Calculated properties

formula & symmetry & case & functional & surface energy per unit area [J/m2] \\
\hline
half-Heusler ZrPtSn(100) & - & - & r2SCAN & 1.94 \\
LaYAl$_4$(111) & #216 & - & r2SCAN & 1.23 \\
La4Te3S & Pm-3m & (110) surface & r²SCAN+rVV10 & 0.76 \\
Sr$_{11}$EuBi$_{12}$Cu$_{12}$S$_{36}$(011) & #6 & - & r2SCAN & 0.39 \\